At the DFT-r2SCAN level, Ag2CdGaF8 (P2/m, monoclinic) shows a field gradient Vzz (Ag) of -10.7 ×10²¹ V/m², a field gradient's asymmetry (Ag) of 0.24, a field gradient Vzz (Cd) of 11.2 ×10²¹ V/m², a field gradient's asymmetry (Cd) of 0.27, a field gradient Vzz (Ga) of -2.30 ×10²¹ V/m² and a field gradient's asymmetry (Ga) of 0.37.
According to DFT-r2SCAN, ThFe5P3 (Pnma, orthorhombic) has a field gradient Vzz (Th) of -8.29 ×10²¹ V/m², a field gradient's asymmetry (Th) of 0.15, a quadrupole coupling size (Th) of 623 MHz and a highest NQR line (Th) of 186 MHz.
According to DFT-r2SCAN, FeCo2RhN (P4/mmm, tetragonal) has a field gradient Vzz (Fe) of -3.55 ×10²¹ V/m², a field gradient's asymmetry (Fe) of 0.00, a field gradient Vzz (Co) of -1.37 ×10²¹ V/m², a field gradient's asymmetry (Co) of 0.47, a quadrupole coupling size (Co) of 13.9 MHz and a highest NQR line (Co) of 2.91 MHz.
According to DFT-r2SCAN, PdAg4Au2 (Cmmm, orthorhombic) has a field gradient Vzz (Pd) of -1.07 ×10²¹ V/m², a quadrupole coupling size (Pd) of 17.1 MHz and a highest NQR line (Pd) of 5.01 MHz.
At the r2SCAN+U level, BaFeSi4O10 (P4/nmm) shows a field gradient Vzz (Ba) of 1.51 ×10²¹ V/m², a field gradient's asymmetry (Ba) of 0.00, a quadrupole coupling size (Ba) of 8.64 MHz, a highest NQR line (Ba) of 4.32 MHz, a field gradient Vzz (Fe) of 1.58 ×10²¹ V/m² and a field gradient's asymmetry (Fe) of 0.00.
At the r2SCAN+rVV10 level, BaSr2Pd (Cmcm, orthorhombic) shows a field gradient Vzz (Ba) of 4.15 ×10²¹ V/m², a field gradient's asymmetry (Ba) of 0.81, a quadrupole coupling size (Ba) of 23.7 MHz, a highest NQR line (Ba) of 13.1 MHz, a field gradient Vzz (Sr) of 2.34 ×10²¹ V/m² and a field gradient's asymmetry (Sr) of 0.32.
According to DFT-r2SCAN, RbK2Pb2F7 (C2/m) has a field gradient Vzz (Rb) of -6.39 ×10²¹ V/m², a field gradient's asymmetry (Rb) of 0.18, a quadrupole coupling size (Rb) of 20.6 MHz, a highest NQR line (Rb) of 10.4 MHz, a field gradient Vzz (K) of -3.47 ×10²¹ V/m² and a field gradient's asymmetry (K) of 0.49.
At the DFT-r2SCAN level, Sc4AsS2 (Cmcm, orthorhombic) shows a field gradient Vzz (As) of 9.42 ×10²¹ V/m², a field gradient's asymmetry (As) of 0.69, a quadrupole coupling size (As) of 70.9 MHz, a highest NQR line (As) of 38.2 MHz, a field gradient Vzz (S) of -1.26 ×10²¹ V/m² and a field gradient's asymmetry (S) of 0.37.
According to DFT-r2SCAN, Mg4IrGa (I4/mcm, tetragonal) has a field gradient Vzz (Mg) of 2.47 ×10²¹ V/m², a field gradient's asymmetry (Mg) of 0.72, a quadrupole coupling size (Mg) of 11.9 MHz, a highest NQR line (Mg) of 3.30 MHz, a field gradient Vzz (Ga) of -8.74 ×10²¹ V/m² and a field gradient's asymmetry (Ga) of 0.00.
At the DFT-r2SCAN level, La6NiIr2 (P21/c, monoclinic) shows a field gradient Vzz (Ni) of 4.93 ×10²¹ V/m², a field gradient's asymmetry (Ni) of 0.07, a quadrupole coupling size (Ni) of 19.3 MHz and a highest NQR line (Ni) of 9.66 MHz.
According to DFT-r2SCAN, Ag2MoO4 (Cm, monoclinic) has a field gradient Vzz (Ag) of -8.47 ×10²¹ V/m², a field gradient's asymmetry (Ag) of 0.80, a field gradient Vzz (Mo) of -3.96 ×10²¹ V/m², a field gradient's asymmetry (Mo) of 0.53, a quadrupole coupling size (Mo) of 2.10 MHz and a highest NQR line (Mo) of 0.601 MHz.
According to DFT-r2SCAN, V2Pd8Cu (C2/m, monoclinic) has a field gradient Vzz (V) of -0.96 ×10²¹ V/m², a field gradient's asymmetry (V) of 0.99, a quadrupole coupling size (V) of 1.21 MHz, a highest NQR line (V) of 0.231 MHz, a field gradient Vzz (Cu) of 0.54 ×10²¹ V/m² and a field gradient's asymmetry (Cu) of 0.74.
According to DFT-r2SCAN, BaCu4As2 (R-3m, rhombohedral) has a field gradient Vzz (Ba) of -9.44 ×10²¹ V/m², a field gradient's asymmetry (Ba) of 0.00, a quadrupole coupling size (Ba) of 53.9 MHz, a highest NQR line (Ba) of 26.9 MHz, a field gradient Vzz (As) of -1.24 ×10²¹ V/m² and a field gradient's asymmetry (As) of 0.00.
At the DFT-r2SCAN level, SrRh2Al3 (Cmcm, orthorhombic) shows a field gradient Vzz (Sr) of -5.28 ×10²¹ V/m², a field gradient's asymmetry (Sr) of 0.82, a quadrupole coupling size (Sr) of 38.9 MHz, a highest NQR line (Sr) of 6.12 MHz, a field gradient Vzz (Rh) of -11.4 ×10²¹ V/m² and a field gradient's asymmetry (Rh) of 0.12.
At the r2SCAN+rVV10 level, LaYCu2Bi4 (P4mm, tetragonal) shows a field gradient Vzz (La) of -0.10 ×10²¹ V/m², a field gradient's asymmetry (La) of 0.00, a quadrupole coupling size (La) of 0.508 MHz, a highest NQR line (La) of 0.109 MHz, a field gradient Vzz (Y) of -1.61 ×10²¹ V/m² and a field gradient's asymmetry (Y) of 0.00.
At the DFT-r2SCAN level, NiCoVS4 (Imma) shows a field gradient Vzz (Ni) of -0.67 ×10²¹ V/m², a field gradient's asymmetry (Ni) of 0.20, a quadrupole coupling size (Ni) of 2.64 MHz, a highest NQR line (Ni) of 1.33 MHz, a field gradient Vzz (Co) of -2.26 ×10²¹ V/m² and a field gradient's asymmetry (Co) of 0.79.
At the r2SCAN+rVV10 level, KCaRhCl6 (P-31c, trigonal) shows a field gradient Vzz (K) of -0.73 ×10²¹ V/m², a field gradient's asymmetry (K) of 0.00, a quadrupole coupling size (K) of 1.06 MHz, a highest NQR line (K) of 0.530 MHz, a field gradient Vzz (Ca) of 1.58 ×10²¹ V/m² and a field gradient's asymmetry (Ca) of 0.00.
At the DFT-r2SCAN level, YIrCu (Imma) shows a field gradient Vzz (Y) of -1.33 ×10²¹ V/m², a field gradient's asymmetry (Y) of 0.70, a field gradient Vzz (Cu) of -5.49 ×10²¹ V/m², a field gradient's asymmetry (Cu) of 0.66, a quadrupole coupling size (Cu) of 29.2 MHz and a highest NQR line (Cu) of 15.6 MHz.
According to r2SCAN+rVV10, CaYAgTe3 (C2/m, monoclinic) has a field gradient Vzz (Y) of 1.85 ×10²¹ V/m² and a field gradient's asymmetry (Y) of 0.40.
At the DFT-r2SCAN level, Pd3Cd (I4/mmm) shows a field gradient Vzz (Cd) of 0.13 ×10²¹ V/m² and a field gradient's asymmetry (Cd) of 0.00.
According to r2SCAN+rVV10, Ba3TeS2 (Immm, orthorhombic) has a field gradient Vzz (Te) of 3.55 ×10²¹ V/m², a field gradient's asymmetry (Te) of 0.56, a field gradient Vzz (S) of 1.06 ×10²¹ V/m², a field gradient's asymmetry (S) of 0.29, a quadrupole coupling size (S) of 1.78 MHz and a highest NQR line (S) of 0.901 MHz.
At the DFT-r2SCAN level, Nb6VRu5 (Cmmm, orthorhombic) shows a field gradient Vzz (V) of -0.84 ×10²¹ V/m², a field gradient's asymmetry (V) of 0.23, a quadrupole coupling size (V) of 1.05 MHz and a highest NQR line (V) of 0.224 MHz.
According to DFT-r2SCAN, Rb2Cd3ScF12 (R-3m) has a field gradient Vzz (Rb) of 0.96 ×10²¹ V/m², a field gradient's asymmetry (Rb) of 0.00, a quadrupole coupling size (Rb) of 3.10 MHz, a highest NQR line (Rb) of 1.55 MHz, a field gradient Vzz (Cd) of 5.14 ×10²¹ V/m² and a field gradient's asymmetry (Cd) of 0.30.
At the DFT-r2SCAN level, Na2HgPdF8 (P2/m, monoclinic) shows a field gradient Vzz (Na) of -0.53 ×10²¹ V/m², a field gradient's asymmetry (Na) of 0.20, a quadrupole coupling size (Na) of 1.33 MHz and a highest NQR line (Na) of 0.668 MHz.